Calculated properties

DFT (r2SCAN) gives intermetallic TiIrPtZn in I-4m2 an energy above the convex hull of 4 meV/atom, an E_coh of 5.59 eV atom⁻¹, a density of states at the Fermi level of 0.31 per eV per atom, a γ_bare of 2.92 mJ/(mol K²), a mass density of 14.44 g/cc and a formation energy per atom including spin-orbit coupling of -0.831 eV atom⁻¹. DFT (r2SCAN) gives intermetallic TiAuIn in P63/mmc an energy above the convex hull of 46 meV/atom, an E_coh of 3.84 eV atom⁻¹, a density of states at the Fermi level of 0.42 per eV per atom, a γ_bare of 2.97 mJ/(mol K²), a mass density of 10.58 g/cc and a formation energy per atom including spin-orbit coupling of -0.363 eV atom⁻¹. DFT (r2SCAN) gives intermetallic Co2Pd in P-3m1 an energy above the convex hull of 107 meV/atom, an E_coh of 4.42 eV atom⁻¹, a density of states at the Fermi level of 0.79 per eV per atom, a γ_bare of 5.61 mJ/(mol K²) and a mass density of 10.08 g/cc. DFT (r2SCAN) gives cobalt manganese sulfide (Co2MnS4) in Imma an energy above the convex hull of 35 meV/atom, an E_coh of 4.15 eV atom⁻¹, a density of states at the Fermi level of 0.27 per eV per atom, a γ_bare of 4.55 mJ/(mol K²) and a mass density of 4.47 g/cc. PBEsol+DMFT predicts that titanium tungsten silicide (Ti2WSi2) in P4/mbm has an electronic heat capacity coefficient of 4.255 mJ/(mol K²). DFT (r2SCAN) gives niobium manganese phosphide (NbMnP) in Pnma a vib. entropy (50 K) of 2.7 J/(mol K), a vib. entropy (100 K) of 16.2 J/(mol K), a vib. entropy (200 K) of 47.4 J/(mol K), a vib. entropy (298 K) of 72.0 J/(mol K), a vib. entropy (600 K) of 120.9 J/(mol K) and a vib. entropy (1000 K) of 158.4 J/(mol K). DFT (r2SCAN) predicts that Hf6NiAl2 in P-62m has an energy above the convex hull of 0.0 meV/atom, an E_coh of 5.92 eV atom⁻¹, a density of states at the Fermi level of 0.80 per eV per atom, a γ_bare of 17.01 mJ/(mol K²), a mass density of 11.22 g/cc and a formation energy per atom including spin-orbit coupling of -0.373 eV atom⁻¹. PBEsol+DMFT predicts that a (100)-oriented film of intermetallic Co2PtNi3Al6 (about 12 Å thick ({102} on the underlying tetragonal axes)) has an electronic heat capacity coefficient of 23.27 mJ/(mol K²). DFT (r2SCAN) gives SrLu2O4 in Pnma a vib. entropy (50 K) of 12.6 J/(mol K), a vib. entropy (100 K) of 46.2 J/(mol K), a vib. entropy (200 K) of 112.7 J/(mol K), a vib. entropy (298 K) of 166.6 J/(mol K), a vib. entropy (600 K) of 277.2 J/(mol K) and a vib. entropy (1000 K) of 363.3 J/(mol K). DFT-PBEsol predicts that intermetallic TiPtPd2 in P4/mmm has a lowest q = 0 optical phonon frequency ν_opt (minus sign if imaginary) of 123.7 cm-1, a directionally averaged linear coefficient of thermal expansion (CTE) at room temperature of 9.373 ppm/°C, a mean Gruneisen parameter ⟨γ⟩ (300 K) of 2.355, a molar heat capacity at constant pressure and 300 K of 97.52 J/(mol K) and a S(298.15 K) of 135.92 J/(mol K). r2SCAN+rVV10 gives CuInTeS in I212121 a vib. entropy (50 K) of 25.6 J/(mol K), a vib. entropy (100 K) of 62.4 J/(mol K), a vib. entropy (200 K) of 117.6 J/(mol K), a vib. entropy (298 K) of 154.4 J/(mol K), a vib. entropy (600 K) of 222.0 J/(mol K) and a vib. entropy (1000 K) of 272.4 J/(mol K). r2SCAN+rVV10 predicts that Pb6SeS5 in C2/m has a vib. entropy (50 K) of 121 J/(mol K), a vib. entropy (100 K) of 260 J/(mol K), a vib. entropy (200 K) of 444 J/(mol K), a vib. entropy (298 K) of 558 J/(mol K), a vib. entropy (600 K) of 764 J/(mol K) and a vib. entropy (1000 K) of 917 J/(mol K). PBEsol+DMFT gives yttrium nickel selenide (Y5NiSe4) in I4/m (+0.8% biaxial strain in the (001) plane) an electronic heat capacity coefficient of 17.28 mJ/(mol K²). DFT (r2SCAN) gives Sc5CS4 in I4/m an energy above the convex hull of 23 meV/atom, an E_coh of 5.86 eV atom⁻¹, a density of states at the Fermi level of 0.44 per eV per atom, a γ_bare of 10.3 mJ/(mol K²) and a mass density of 3.60 g/cc. DFT (r2SCAN) gives Cu6WSiS8 in P63mc a CV,m at 50 K of 93 J/(mol K), a CV,m at 100 K of 202 J/(mol K), a CV,m at 200 K of 314 J/(mol K), a CV,m at 298 K of 354 J/(mol K), a CV,m at 600 K of 387 J/(mol K) and a CV,m at 1000 K of 395 J/(mol K). PBEsol+DMFT predicts that Nb6IrCo in I4/mmm (on the lattice of V6IrCo) has an electronic heat capacity coefficient of 15.304 mJ/(mol K²).